Simulation summary

Within HSE06+D3(BJ), TaRe₃Se₆Te₂ (space group P6̄m2, No. 187) is found to have a magnetic moment of 0.03 μB/formula unit. Within DFT (r2SCAN), Co₃Si₂ (space group R3̄m, No. 166) (remark: another spin order may be lower) is found to have a total spin moment of 1.63 μB per formula unit. Pt2Si (space group I4/mmm) was studied in DFT (r2SCAN), where its magnetic moment equals 0.00 μB/formula unit. Zn4ON2 (space group R3m) was studied in r2SCAN+rVV10, where its net moment per formula unit equals 0.00 μB. D03 Fe₃Al was studied in AM05, where its net magnetic moment equals 5.78 μB/formula unit. Rb3AgMn2Br8 (space group P-3m1) was studied in r2SCAN+U+rVV10, where its magnetic moment per formula unit equals 0.00 μB. Within DFT (r2SCAN), NbCoPd₂ (space group I4/mmm, No. 139) (remark: the magnetic order is undecided) is found to have a magnetic moment per formula unit of 0.00 μB. Within DFT (r2SCAN), LuAlI₄ (space group P2/c, No. 13) is found to have a net moment of 0.00 μB/formula unit. VMo₂Si₆ (space group C222, No. 21) was studied in DFT (r2SCAN), where its magnetic moment equals 0.00 μB per formula unit. Within HSE06+D3, TlP (space group F-43m) is found to have a total spin moment per formula unit of 0.00 μB. Within WC, CoPt₂ (space group C2/m, No. 12) is found to have a magnetic moment per formula unit of 2.53 μB. CaAgSb (space group Pnma) was studied in r2SCAN+rVV10, where its total magnetic moment equals 0.00 μB per formula unit. Within PBE+rVV10L, hexagonal FeTe (space group P6₃/mmc, No. 194) (remark: other calculations of this phase find no net moment) is found to have a magnetic moment per formula unit of 1.50 μB. FeNi2Rh (space group I-4m2) was studied in DFT (r2SCAN), where its net magnetic moment equals 5.4 μB/formula unit. Within DFT (r2SCAN), La₆NbO₁₂ (space group R3̄, No. 148) is found to have a net moment per formula unit of 1.00 μB. Y₈Pd₂Ag (space group C2/m, No. 12) was studied in DFT (r2SCAN), where its total spin moment equals 0.50 μB/formula unit. Within DFT-LDA, Mn₂FeNi₉ (space group P3̄m1, No. 164) is found to have a magnetic moment per formula unit of 14.21 μB. BeNi7Se15S (space group Cm) was studied in DFT (r2SCAN), where its magnetic moment equals 0.00 μB per formula unit. Within hybrid DFT (HSE06), Fe₂BiSbO₈ (space group Immm, No. 71) is found to have a total spin moment of 0.00 μB per formula unit. Within WC, Ba₂ZrMnO₆ (space group Fm3̄m, No. 225) (remark: not the ground state) is found to have a total spin moment per formula unit of 3.0 μB. Within DFT (r2SCAN), ZrTa₃N₂ (space group Pc, No. 7) is found to have a magnetic moment of 0.00 μB/formula unit. WReSe₄ (space group P6̄m2, No. 187) was studied in rSCAN (remark: another spin order may be lower), where its magnetic moment equals 1.00 μB per formula unit. MgCr₅Se₈ (space group F4̄3m, No. 216) was studied in DFT (r2SCAN), where its total spin moment equals 16.00 μB/formula unit. NaLuNi2F8 (space group I422) was studied in PBE+U (remark: another spin order may be lower), where its magnetic moment per formula unit equals 4.00 μB. Within DFT (PBEsol), Na₂Fe₂OSe₂ (space group I4/mmm, No. 139) (remark: other calculations of this phase find no net moment) is found to have a net magnetisation per formula unit of 7.54 Bohr magnetons. Within r2SCAN+rVV10, SrNbVO6 (space group P212121) is found to have a magnetic moment of 0.00 μB per formula unit. Within PBEsol+SOC, Ag₂MoBr₆ (space group R3̄, No. 148) is found to have a magnetic moment of 2.00 μB/formula unit. Within DFT (PBEsol), Y₂Ir₅B₄ (space group Fmmm, No. 69) is found to have a magnetic moment per formula unit of 0.00 μB. Within DFT (r2SCAN), ScReC2 (space group Pnma) is found to have a total magnetic moment of 0.00 μB per formula unit. Within r2SCAN+rVV10, BeCdSi₂As₄ (space group I4̄, No. 82) is found to have a total magnetic moment of 0.00 μB/formula unit. Within DFT (r2SCAN), Cu₃ZnO₄ (space group Pc, No. 7) is found to have a total magnetic moment of 1.00 μB per formula unit. Hf₂Mn₃Ge (space group P6₃/mmc, No. 194) was studied in DFT (r2SCAN) (remark: other calculations of this phase find no net moment), where its magnetic moment equals 7.20 μB per formula unit.